First-principles data

tetragonal CaNPSr2 (P4/mmm) by DFT (r2SCAN) → density-of-states mass of conduction electrons 0.26 mₑ, Nc at 300 K 3.3e+18 per cm³, E_CB2 − E_CB1 0.25 eV, effective hole mass 0.47 mₑ, mh* (DOS) 0.71 mₑ, effective valence band density of states (300 K) 1.5e+19 per cm³
rhombohedral BaGeO8S2 (R-3m) by DFT (r2SCAN) → density-of-states mass of conduction electrons 6.6 mₑ, Nc at 300 K 4.2e+20 per cm³, E_CB2 − E_CB1 0.85 eV, effective hole mass 1.8 mₑ, mh* (DOS) 6.3 mₑ, effective valence band density of states (300 K) 4e+20 per cm³
rhombohedral AuRb3S2 (R-3c) by r²SCAN+rVV10 → density-of-states mass of conduction electrons 0.62 mₑ, Nc at 300 K 1.2e+19 per cm³, E_CB2 − E_CB1 0.78 eV, effective hole mass 7.8 mₑ, mh* (DOS) 10 mₑ, effective valence band density of states (300 K) 8e+20 per cm³
monoclinic BaGe3K4O9 (C2) by DFT (r2SCAN) → density-of-states mass of conduction electrons 0.46 mₑ, Nc at 300 K 7.9e+18 per cm³, E_CB2 − E_CB1 1.13 eV, effective hole mass 30 mₑ, mh* (DOS) 19 mₑ, effective valence band density of states (300 K) 2.1e+21 per cm³
K6O2IBr (P4/mmm) by r²SCAN+rVV10 → density-of-states mass of conduction electrons 0.37 mₑ, Nc at 300 K 5.6e+18 per cm³, E_CB2 − E_CB1 1.10 eV, effective hole mass 1.9 mₑ, mh* (DOS) 4.9 mₑ, effective valence band density of states (300 K) 2.7e+20 per cm³
monoclinic Br8KNpPb2 (P2/m) by r²SCAN+rVV10 → density-of-states mass of conduction electrons 8.0 mₑ, Nc at 300 K 5.7e+20 per cm³, splitting between the lowest CB and the next like-spin CB 0.07 eV, energy of the opposite-spin conduction band minimum above the CBM 0.21 eV, effective hole mass 12 mₑ, mh* (DOS) 8.9 mₑ
rhombohedral AlNa4S8Sc3 (R-3m) by DFT (r2SCAN) → density-of-states mass of conduction electrons 0.85 mₑ, Nc at 300 K 2e+19 per cm³, E_CB2 − E_CB1 0.33 eV, effective hole mass 0.78 mₑ, mh* (DOS) 1.8 mₑ, effective valence band density of states (300 K) 6.3e+19 per cm³
monoclinic Na2Sc2Se6U (C2/m) by r²SCAN+rVV10 → density-of-states mass of conduction electrons 9.7 mₑ, Nc at 300 K 7.6e+20 per cm³, splitting between the lowest CB and the next like-spin CB 0.13 eV, effective hole mass 5.1 mₑ, mh* (DOS) 4.3 mₑ, effective valence band density of states (300 K) 2.2e+20 per cm³
CaRuO4 (I41/amd) by DFT (r2SCAN) → density-of-states mass of conduction electrons 11 mₑ, Nc at 300 K 9.4e+20 per cm³, splitting between the lowest CB and the next like-spin CB 0.02 eV, effective hole mass 4.8 mₑ, mh* (DOS) 4.3 mₑ, effective valence band density of states (300 K) 2.2e+20 per cm³
KCa2ReN4 (Pmn21) by DFT (r2SCAN) → density-of-states mass of conduction electrons 4.9 mₑ, Nc at 300 K 2.7e+20 per cm³, E_CB2 − E_CB1 0.00 eV, effective hole mass 9.2 mₑ, mh* (DOS) 10 mₑ, effective valence band density of states (300 K) 8e+20 per cm³
monoclinic AcH(CN2) (P2_1/m) by DFT (r2SCAN) → density-of-states mass of conduction electrons 1.7 mₑ, Nc at 300 K 5.4e+19 per cm³, E_CB2 − E_CB1 0.40 eV, effective hole mass 1.8 mₑ, mh* (DOS) 4.4 mₑ, effective valence band density of states (300 K) 2.3e+20 per cm³
hexagonal F5Li5MnO (P-6m2) by r²SCAN+U → density-of-states mass of conduction electrons 1.1 mₑ, Nc at 300 K 3e+19 per cm³, splitting between the lowest CB and the next like-spin CB 1.32 eV, effective hole mass 3.0 mₑ, mh* (DOS) 3.6 mₑ, effective valence band density of states (300 K) 1.7e+20 per cm³
tetragonal CaO8ThV2 (I-4m2) by DFT (r2SCAN) → density-of-states mass of conduction electrons 1.4 mₑ, Nc at 300 K 3.9e+19 per cm³, E_CB2 − E_CB1 0.51 eV, effective hole mass 3.9 mₑ, mh* (DOS) 7.9 mₑ, effective valence band density of states (300 K) 5.6e+20 per cm³
tetragonal BaTe2 (barium ditelluride) (I4/mcm) by r²SCAN+rVV10 → density-of-states mass of conduction electrons 1.7 mₑ, Nc at 300 K 5.4e+19 per cm³, E_CB2 − E_CB1 0.64 eV, effective hole mass 0.42 mₑ, mh* (DOS) 0.54 mₑ, effective valence band density of states (300 K) 9.8e+18 per cm³
cubic F8MgRb6 (Fm-3m) by DFT (r2SCAN) → density-of-states mass of conduction electrons 0.66 mₑ, Nc at 300 K 1.3e+19 per cm³, E_CB2 − E_CB1 2.52 eV, effective hole mass 5.7 mₑ, mh* (DOS) 17 mₑ, effective valence band density of states (300 K) 1.8e+21 per cm³
TiIrZnGa (F-43m) by DFT (r2SCAN) → density-of-states mass of conduction electrons 3.5 mₑ, Nc at 300 K 1.7e+20 per cm³, E_CB2 − E_CB1 0.52 eV, effective hole mass 0.72 mₑ, mh* (DOS) 3.3 mₑ, effective valence band density of states (300 K) 1.5e+20 per cm³